Calculated properties

crystal	space group	functional	remark	result
trigonal In2TeSe	No. 156	SevenNet-0+D3(BJ) (machine-learned potential)	-	volume of the unit cell 516.4 Å³; number of formula units Z 4
cubic Li2InSn	No. 225	DFT (r2SCAN)	-	conventional cell volume 309.8 Å³; number of atoms in the cell 16
trigonal SrCd2As2	No. 164	DFT-PBEsol	-	unit-cell volume 125.4 Å³; number of formula units Z 1; volume per atom 25.08 Å³
3R-MoSSe	No. 160	rev-vdW-DF2	-	cell volume V (hexagonal axes, Z = 3) 173.2 Å³
orthorhombic CuCrSnS4	No. 74	DFT-PBEsol	-	unit-cell volume 512.7 Å³; number of formula units Z 4
Ti4RuZn	P4/mmm	optPBE-vdW	-	volume of the unit cell (Z = 1) 95.50 Å³; volume per atom 15.92 Å³
siderite (FeCO3)	-	revTPSS	-	cell volume V (hexagonal axes, 30 atoms) 289.5 Å³
monoclinic CoAg2Sn4	No. 12	r²SCAN+rVV10	-	volume of the unit cell 291.7 Å³; number of atoms in the cell 14
monoclinic K2NaSbCl6	No. 14	HSEsol	-	unit cell volume 559.4 Å³; number of formula units Z 2; volume per atom 27.97 Å³
cubic InTe	No. 225	HSE06+D3	-	unit cell volume 227.4 Å³; number of formula units Z 4; volume per atom 28.42 Å³
layered LiFeO2	-	r²SCAN+U	-	volume of the conventional unit cell (hexagonal axes, 12 atoms) 109.8 Å³; volume per atom 9.150 Å³
rhombohedral InGa4PAs4	No. 160	PET-OMat-S (machine-learned potential)	-	volume of the unit cell (hexagonal axes) 731.0 Å³; number of formula units Z 3
monoclinic Y6GaSe4S	No. 12	r²SCAN+rVV10	-	cell volume V (Z = 2) 567.6 Å³
monoclinic Pt4CoRuCu8	No. 10	MACE-MPA-0 (machine-learned potential)	-	volume of the conventional unit cell 186.8 Å³; number of formula units Z 1; volume per atom 13.35 Å³
monoclinic Y2Ta4Zn3N3	No. 15	DFT (r2SCAN)	-	conventional cell volume (48 atoms) 721.0 Å³; volume per atom 15.02 Å³
orthorhombic HfWSi	No. 46	DFT (r2SCAN)	-	unit cell volume (Z = 4) 194.6 Å³
monoclinic Mn2O3(OH)	No. 4	r²SCAN+U+rVV10	-	unit cell volume 121.5 Å³; number of atoms in the cell 14
orthorhombic B3P2N	No. 44	DFT-PBE	-	cell volume (12 atoms) 116.4 Å³
orthorhombic FeCoB2	No. 31	PET-OMat-S (machine-learned potential)	-	conventional cell volume (Z = 2) 62.89 Å³
tetragonal HfZrPd	No. 127	DFT-PBE	-	conventional cell volume 241.0 Å³; number of atoms in the cell 12
orthorhombic Th2Co2Tl	No. 65	DFT (r2SCAN)	-	unit cell volume 216.4 Å³; number of formula units Z 2; volume per atom 21.64 Å³
Au4In7Sb	Amm2	PET-OMAD-S (machine-learned potential)	-	cell volume 566.1 Å³; number of atoms in the cell 24
trigonal Hf2Ti2SSe7	No. 156	r²SCAN+D3(BJ)	-	conventional cell volume (12 atoms) 278.5 Å³; volume per atom 23.21 Å³
orthorhombic TaMoGeSi3	No. 38	PET-OMAD-S (machine-learned potential)	-	unit cell volume 170.6 Å³; number of formula units Z 2
monoclinic ZrTiSiGe	No. 6	DFT-PBEsol	-	unit cell volume 263.5 Å³; number of formula units Z 4
cubic ScNbFe4	No. 216	DFT (r2SCAN)	-	unit cell volume 338.2 Å³; number of atoms in the cell 24
Pb3HfTi2O9	P4mm	SevenNet-l3i5 (machine-learned potential)	doubtful: it relaxed to a cell whose proportions differ from the given one's by over 8%	volume of the conventional unit cell 212.4 Å³; number of formula units Z 1
orthorhombic CdSO4	No. 63	hybrid DFT (HSE06)	-	unit cell volume (24 atoms) 322.8 Å³
tetragonal Sr2Ir	No. 140	PET-OMAD-S (machine-learned potential)	-	volume of the conventional unit cell 342.2 Å³; number of atoms in the cell 12
orthorhombic Sc4GeCBi	No. 63	DFT (r2SCAN)	-	unit-cell volume (Z = 4) 571.8 Å³; volume per atom 20.42 Å³
orthorhombic YAgInSn	No. 47	DFT (r2SCAN)	-	unit-cell volume (4 atoms) 92.76 Å³
orthorhombic Ga3AlP3As	No. 25	hybrid DFT (HSE06)	-	unit cell volume 336.4 Å³; number of formula units Z 2